At the r2SCAN level, Gd2Ir3Ga [R-3m] shows a density of 14.75 g/cm³, an energy above competing phases of 5 meV/atom, a cohesive energy of 6.23 eV/atom and a states at Fermi level of 0.50 per eV per atom.
At the PBE level, In₂Au [C2/m] shows a density of 9.82 g/cm³, an energy above competing phases of 65 meV/atom, a cohesive energy of 2.74 eV/atom and a states at Fermi level of 0.35 per eV per atom. Experimentally, In2Au (Fm-3m) has a density of 10.3 g/cm³.
According to r2SCAN+rVV10, Sr₃H₃I₂Br [Cmme] has a density of 4.50 g/cm³ and a cohesive energy of 3.37 eV/atom.
According to r2SCAN+U, CuMn2O4 [Imma] has a density of 5.37 g/cm³ and a states at Fermi level of 0.09 per eV per atom. Experimentally, CuMn2O4 (Fd-3m) has a density of 5.01 g/cm³.
At the PBE level, ErPdAl [P-62m] shows a density of 8.45 g/cm³, an energy above competing phases of 9 meV/atom and a states at Fermi level of 0.69 per eV per atom.
According to r2SCAN, NiScB₂ [Pnma] (NM calculation) has a density of 5.09 g/cm³, a cohesive energy of 5.93 eV/atom and a states at Fermi level of 0.38 per eV per atom.
According to r2SCAN, sodium tetrachloroberyllate [Pmn2₁] has a density of 1.73 g/cm³ and an energy above competing phases of 52 meV/atom.
At the r2SCAN+rVV10 level, wurtzite gallium mononitride shows a density of 6.15 g/cm³, an energy above competing phases of -690 meV/atom and a cohesive energy of 4.63 eV/atom. When it is measured, the density is 6.1 g/cm³ (hexagonal, 293 K) and the cohesive energy is 205.6 kcal/mol.
At the r2SCAN+U level, NiK₂F₅ [Cmc2₁] shows a density of 2.96 g/cm³ and an energy above competing phases of 31 meV/atom.
At the r2SCAN level, Fe₆VTa [P4/mmm] shows a density of 9.39 g/cm³, an energy above competing phases of 37 meV/atom, a cohesive energy of 5.13 eV/atom and a states at Fermi level of 0.51 per eV per atom.
According to r2SCAN, BeLa₂BaO₅ [I4/mcm] has a density of 6.63 g/cm³, an energy above competing phases of 45 meV/atom and a cohesive energy of 6.43 eV/atom.
At the r2SCAN level, SrGe₂O [P6₃mc] shows a density of 4.88 g/cm³, an energy above competing phases of 62 meV/atom and a cohesive energy of 4.52 eV/atom.